Computed values

formula	space group	case	method	vacuum work function [eV]
Zr$_{3}$Ga (100) surface	Pmma, no. 51	-	DFT (r2SCAN)	3.76
PdAuIn$_{2}$ (110) surface	P4/mmm, no. 123	film 7.0 angstroms in thickness	DFT (PBEsol)	4.54
Sc4RhPt2Zn	R-3m	(0001) surface, ending in half a plane of Zn over Sc	DFT (r2SCAN)	3.40
PtHg$_{4}$ (211) surface	Im$\bar{3}$m, no. 229	terminated by 2 Hg, with PtHg$_{2}$ beneath	DFT (r2SCAN)	4.12
NiGaV$_{3}$Se$_{8}$ (0001) surface	R3m, no. 160	Ga-terminated, with Se beneath	DFT (r2SCAN)	5.48
L21 Co$_{2}$ZrAl (110) surface	-	-	DFT (r2SCAN)	4.12
In$_{2}$Bi (10$\bar{1}$0) surface	P6$_{3}$/mmc, no. 194	InBi-terminated, with InBi beneath	r²SCAN+rVV10	4.06
rocksaline MgMoN$_{2}$ (0001) surface	-	terminated by a half-occupied layer of Mg, with N beneath	DFT (r2SCAN)	3.16
Zr2CuGe4	Cmcm	(041) surface	DFT (r2SCAN)	4.79
Sr$_{4}$Zn$_{4}$Ge$_{19}$ (100) surface	I$\bar{4}$3m, no. 217	-	DFT (r2SCAN)	3.91
Ti$_{3}$Ni$_{5}$ (110) surface	P4/mmm, no. 123	film 10.8 angstroms in thickness	DFT (r2SCAN)	4.32
Mn$_{5}$Al (100) surface	Cmmm, no. 65	-	DFT (r2SCAN)	4.34
VIrSi (001) surface	Pnma, no. 62	V-terminated, with Si beneath	DFT (r2SCAN)	4.03
Ta$_{2}$S$_{3}$ (10$\bar{1}$) surface	P2$_{1}$/m, no. 11	-	DFT (r2SCAN)	4.56
BaPd5	P6/mmm	(10-10) surface, ending in BaPd over Pd	DFT (r2SCAN)	2.57
MgRuSn$_{4}$ (100) surface	I4/mcm, no. 140	-	r²SCAN+rVV10	4.22